First-principles data

WTiAs$_2$ (Pmc2$_1$) | PBEsol | cell volume V (8 atoms): 129.9 Å³